titanium molybdenum silicide TiMoSi (P4/nmm, tetragonal) by optB88-vdW -> unit cell volume (6 atoms) 94.45 Å³, volume per atom 15.74 Å³